{"compound": "Cu₄CaP₂", "space_group": "P4₂/mnm", "method": "r2SCAN with spin–orbit coupling", "remark": "The undoped crystal's own electrons and holes change the coefficient by 10 μV/K or more up to 10²¹ per cm³ at 300 K, up to 10²¹ at 600 K and up to 10²¹ at 900 K, and the second set's often at heavier doping and lower temperature too. Those values, of which some even have their sign reversed, hang on the overlap, and on giving electrons and holes the same relaxation time. r2SCAN can close a real gap", "undoped conductivity over relaxation time (300 K) [×10¹⁸ per Ω m s]": 190, "undoped conductivity over relaxation time (600 K) [×10¹⁸ per Ω m s]": 190, "undoped conductivity over relaxation time (900 K) [×10¹⁸ per Ω m s]": 200}
{"compound": "Zr₃₁CrO₁₅N₃₃", "space_group": "P1", "system": "neutral nitrogen vacancy defect (Vac(N)), nitrogen-rich environment", "method": "r2SCAN meta-GGA", "formation energy [eV]": 0.66}
{"compound": "Ga₄Pt₅La₂", "space_group": "Fmmm", "method": "r2SCAN meta-GGA", "states at the Fermi level [per eV per atom]": 0.43}
{"compound": "ZrNb2WO4(AsO4)4", "space_group": "Pm", "method": "r2SCAN+rVV10", "density [g/cm³]": 4.08, "energy above competing phases [meV/atom]": 40, "cohesive energy [eV/atom]": 5.58}
{"compound": "Zn₃Au₄MgLa₂", "space_group": "P4̄m2", "method": "r2SCAN meta-GGA", "colour CIELAB (L*)": 83, "colour CIELAB (a*)": 0.00, "colour CIELAB (b*)": 13, "colour CIELAB (C*)": 13}
{"compound": "Zr₅S₈", "space_group": "C2/m", "method": "r2SCAN meta-GGA", "calculated band gap [eV]": 0.00}
{"compound": "SrAcPd2", "space_group": "Amm2", "method": "r2SCAN meta-GGA", "plasma frequency [eV]": 4.06, "rms Fermi velocity [×10⁵ m/s]": 5.81, "resistivity times mean free path [×10⁻¹⁶ Ω m²]": 18.0, "lowest plasma frequency [eV]": 3.70, "highest plasma frequency [eV]": 4.52, "resistivity times mean free path along best axis [×10⁻¹⁶ Ω m²]": 15.0}
{"compound": "Ca2GeBr6", "space_group": "P-31m", "method": "r2SCAN+rVV10", "quadrupole coupling size (Ge) [MHz]": 2.25, "highest NQR line (Ge) [MHz]": 0.375, "field gradient Vzz (Br) [×10²¹ V/m²]": 10.5, "field gradient's asymmetry (Br)": 0.19, "quadrupole coupling size (Br) [MHz]": 78.4, "highest NQR line (Br) [MHz]": 39.4}
{"compound": "RbNaLaBr5", "space_group": "C2/c", "method": "r2SCAN+rVV10 shifted to the HSE06 gap", "refractive index at long wavelengths": 1.69, "electronic permittivity": 2.86, "refractive index at 589 nm": 1.72, "birefringence at long wavelengths": 0.025, "birefringence at 589 nm": 0.027, "Abbe number": 31}
{"compound": "InNaRb₂As₂", "space_group": "Ibam", "method": "r2SCAN+rVV10 shifted to the HSE06 gap", "refractive index at long wavelengths": 2.67, "electronic permittivity": 7.11, "refractive index at 589 nm": 3.15, "birefringence at long wavelengths": 0.152, "birefringence at 589 nm": 0.234, "onset of direct absorption at 1 per μm [eV]": 1.53}
{"compound": "CdZnHgMgTe₄", "space_group": "Cm", "system": "-3% biaxial strain parallel to (010)", "method": "HSE06 hybrid DFT", "lowest optical phonon at the zone centre (negative if imaginary) [cm⁻¹]": 25.87}
{"compound": "CrGaPdO₆", "space_group": "P4₂nm", "system": "calculated at 300 K", "method": "r2SCAN meta-GGA", "median free path (heat carriers) [nm]": 68, "median speed (heat carriers) [km/s]": 4.3, "median lifetime (heat carriers) [ps]": 15}
{"compound": "RuMn₃Y₂Ge₄", "space_group": "P4̄m2", "method": "r2SCAN with spin–orbit coupling", "magnetic anisotropy constant [MJ/m³]": 0.56, "magnetic anisotropy energy [meV per magnetic atom]": 0.21, "magnetic anisotropy field [T]": 6.9, "magnetic hardness parameter": 4.11, "bound on the energy product [kJ/m³]": 8, "spin magnetisation [T]": 0.20}
{"compound": "Al₂InF₉", "space_group": "P321", "method": "r2SCAN meta-GGA", "lattice thermal conductivity in its best direction at 300 K by the Boltzmann equation in r2SCAN [W/(m K)]": 5.20}
{"compound": "Ga₂SrBaGe₂", "space_group": "P6₃/mmc", "method": "r2SCAN meta-GGA", "remark": "metallic, and in good metals electrons carry most of the heat", "electronic thermal conductivity by Wiedemann Franz at 300 K [W/(m K)]": 5.4, "bulk over shear modulus": 1.22, "longitudinal sound speed [km/s]": 4.34, "transverse sound speed [km/s]": 2.72, "mean sound speed [km/s]": 2.99, "Debye temperature [K]": 299, "minimum lattice thermal conductivity [W/(m K)]": 0.61}
{"compound": "Rb2Rh(CO3)2", "space_group": "C2/m", "method": "r2SCAN meta-GGA", "formation energy [eV/atom]": -1.50}